Calculated properties

MgAl2Se4 spinel
functional: HSE
calculated band gap: 2.57 eV

SrY3Ir in P2_1/m
functional: r²SCAN
V_zz at the Sr nucleus: -3.93 ×10²¹ V/m²
magnitude of C_Q(Sr): 29.0 MHz
frequency of the uppermost Sr NQR line: 4.79 MHz

2H-BaMnO3 in P63/mmc
functional: r2SCAN+U and HSE06
ε_∞: 4.54
refractive index n: 2.13
linear birefringence: 0.494
optical reflectivity at photon energies below E_g: 0.131
electronic dipole polarizability: 8.85 Å³ per formula unit
frequency of the highest polar LO mode: 690 cm⁻¹

ScMgCo in Cmcm
functional: r²SCAN
plasma frequency: 4.04 eV
r.m.s. Fermi speed: 4.59 ×10⁵ m/s
product of resistivity and mean free path: 15.6 ×10⁻¹⁶ Ω m²
lowest plasma frequency ω_p: 3.57 eV
plasma frequency along the direction where it is highest: 4.46 eV
resistivity × MFP along the best axis: 13.7 ×10⁻¹⁶ Ω m²

Tl3Cu2ZnF9 in P-3m1
functional: r²SCAN
magnetic polarization J: 0.11 T
spin polarization at E_F: -100 %

potassium fluoride (100) covered by barium fluoride (111)
functional: r2SCAN+rVV10 with HSE06 band edges
E_v(BaF2) - E_v(KF): -0.340 eV
E_c(BaF2) - E_c(KF): 0.0949 eV

Mg6FeO8 in Fm-3m
functional: r2SCAN+U
shear elastic modulus: 112 GPa
E-modulus: 270 GPa

CrAsSiO in P4/nmm
functional: r²SCAN
remark: doubtful
density of states N(E) averaged over approximately E_F ± 0.2 eV: 0.183 states/eV per atom

Ra2MnB6O12 in R-3
functional: r2SCAN+U
E_form: -2.82 eV per atom

Hf2SnO6 in P4_2/mnm
functional: r²SCAN
E_form: -3.11 eV per atom

double perovskite NaLa2OsO6, (010) facet, terminated by O over O
functional: r²SCAN
energy of filled surface states above the top of the valence band: 0.38 eV
direction-averaged surface stress (tensile positive): -0.2 N/m

MgAuSb in F-43m, -2% biaxial strain in the (001) plane
functional: HSE
volume per atom: 22.2 Å^3/atom

Ag2HgSiS4 in I-42m
functional: r2SCAN + SOC
remark: The undoped crystal's own electrons and holes change the coefficient by 10 μV/K or more up to 10¹⁹ per cm³ at 900 K, and the second set's often at heavier doping and lower temperature too. Those values hang on the gap, and on giving electrons and holes the same relaxation time. r2SCAN usually makes a gap too narrow. HSE06 gives these bands a gap of 1.53 eV
Seebeck coefficient S_a of the undoped material at 600 K: -402 μV/K
Seebeck coefficient S_a of the undoped material at 900 K: -295 μV/K
Seebeck coefficient along c at zero doping and T = 600 K: -682 μV/K
Seebeck coefficient along c at zero doping and T = 900 K: -430 μV/K

Fe5NiRh6 in Cmmm
functional: r2SCAN + SOC
κ (magnetic hardness): 0.32
μ₀M_spin: 1.75 T

BaZnIn in C2/m
functional: BEEF-vdW
density of states N(E) averaged over approximately E_F ± 0.4 eV: 0.691 states/eV per atom

2D heterostructure tungsten ditelluride/PtTeSe
functional: r2SCAN+rVV10 with HSE06 band edges
E_c(WTe2) - E_c(PtTeSe): 0.673 eV